Calculated properties

Task: estimate the r²SCAN result for ScHf<sub>3</sub>N in Pmn2<sub>1</sub>, #31.
Answer: volume of the conventional unit cell (10 atoms) 186.7 Å³

Q: What does r²SCAN+U, at 300 K with vibrations give for spinel MnFe<sub>2</sub>O<sub>4</sub>?
A: The unit cell volume (Z = 8) is 627.2 Å³.

Task: estimate the SevenNet-0 (machine-learned potential) result for Al<sub>3</sub>NAs<sub>2</sub> in Imm2, #44.
Answer: unit cell volume (Z = 2) 217.9 Å³

Q: What does PET-OMAD-S+D3(BJ) (machine-learned potential) give for AlB<sub>2</sub>As<sub>3</sub> in P-3m1, #164?
A: The volume of the unit cell (12 atoms) is 187.8 Å³.

Q: What does r²SCAN+D3(BJ) give for sudovikovite (PtSe<sub>2</sub>)?
A: The unit-cell volume (Z = 1) is 62.66 Å³.

Task: estimate the rVV10 result for WMo<sub>2</sub>Se<sub>2</sub>Te<sub>4</sub> in P-6m2, #187.
Answer: volume of the conventional unit cell 228.6 Å³, number of atoms in the cell 9 and volume per atom 25.40 Å³

Task: estimate the PBEsol result for ordered InP<sub>0.5</sub>As<sub>0.5</sub> in P-4m2, #115.
Answer: unit-cell volume 107.1 Å³ and number of atoms in the cell 4

Q: What does PBE give for YSc<sub>2</sub>N<sub>3</sub> in Immm, #71?
A: The unit cell volume (Z = 2) is 151.2 Å³ and the volume per atom is 12.60 Å³.